Calculated properties

According to DFT-r2SCAN, ZnHfO3 (Pnma) has a unit-cell volume of 225.8 Å³ and a number of formula units Z of 4.
According to DFT-PBEsol, Cd5HgSTe5 (Pmm2) has a unit-cell volume (Z = 1) of 390.4 Å³ and a volume per atom of 32.53 Å³.
According to DFT-r2SCAN, kagome Fe₃Sn₂ has a unit-cell volume (hexagonal axes, 30 atoms) of 492.6 Å³.
According to DFT-r2SCAN, scheelite-type YVO₄ has a unit-cell volume (Z = 4) of 283.9 Å³.
At the PBE0 level, silver chromium fluoride (Ag₃CrF₆) (#167) shows a unit-cell volume (hexagonal axes) of 918.0 Å³, a number of formula units Z of 6 and a volume per atom of 15.30 Å³.
At the DFT-HSE06 level, BaCaPdO4 (P2/m) shows a unit-cell volume (Z = 1) of 115.2 Å³.
At the r2SCAN+rVV10 level, the Sr-In compound Sr₃In₁₁ (#71) shows a unit-cell volume (Z = 2) of 780.1 Å³ and a volume per atom of 27.86 Å³.
At the DFT-r2SCAN level, the Ba-Pd-Pt-Au compound Ba₂PdPtAu₆ (#12) shows a unit-cell volume (Z = 2) of 488.8 Å³ and a volume per atom of 24.44 Å³.
According to DFT-r2SCAN, beta-TiPt has a unit-cell volume of 31.70 Å³ and a number of formula units Z of 1.
According to r2SCAN+rVV10, cesium thallium indium iodide (Cs₂TlInI₆) (#148) has a unit-cell volume (hexagonal axes) of 1372 Å³, a number of atoms in the cell of 30 and a volume per atom of 45.74 Å³.
According to DFT-r2SCAN, RbTl₂(IO₃)₂I (#8) has a unit-cell volume of 557.5 Å³, a number of atoms in the cell of 24 and a volume per atom of 23.23 Å³.
At the DFT-r2SCAN level, Ti2Ru3Al (P4/mmm) shows a unit-cell volume of 84.18 Å³, a number of atoms in the cell of 6 and a volume per atom of 14.03 Å³.
According to DFT-r2SCAN, Ag4HfTe4 (I-42m) has a unit-cell volume of 547.0 Å³, a number of atoms in the cell of 18 and a volume per atom of 30.39 Å³.
At the DFT-PBEsol level, GeSi3 (P21/m) shows a unit-cell volume of 165.0 Å³ and a number of formula units Z of 2.
At the DFT (LDA) level, cubic perovskite KMgF₃ (#221) shows a unit-cell volume of 59.71 Å³ and a number of atoms in the cell of 5.
According to PET-MAD-S 1.6 (machine-learned potential), the Hf-Mo-Pd compound Hf₂MoPd (#123) has a unit-cell volume of 72.61 Å³ and a number of atoms in the cell of 4.
According to DFT-HSE06, the Ca-La-Zn compound Ca₂La₂Zn (#63) has a unit-cell volume (Z = 4) of 696.4 Å³ and a volume per atom of 34.82 Å³.
According to DFT-PBEsol, Fe3SnCd2 (P4/mmm) has a unit-cell volume of 92.05 Å³ and a number of formula units Z of 1.
At the DFT-r2SCAN level, Ga₄P₂AsSb (#160) shows a unit-cell volume (hexagonal axes) of 549.3 Å³ and a number of atoms in the cell of 24.
According to PET-OMat-S (machine-learned potential), beta-MnB has a unit-cell volume of 67.04 Å³ and a number of formula units Z of 4.
According to MACE-MPA-0 (machine-learned potential), zirconium zinc silicide (ZrZnSi) (#189) has a unit-cell volume (9 atoms) of 151.5 Å³ and a volume per atom of 16.83 Å³.
According to r2SCAN+rVV10, Ag₂ZnGeSeS₃ (#8) has a unit-cell volume of 349.6 Å³, a number of formula units Z of 2 and a volume per atom of 21.85 Å³.
According to r2SCAN+rVV10, ZnGeSe2 (P3m1) has a unit-cell volume (4 atoms) of 92.62 Å³.
According to PET-OMat-S (machine-learned potential), Ga₂CrTeO₈ (#65) has a unit-cell volume (24 atoms) of 256.3 Å³.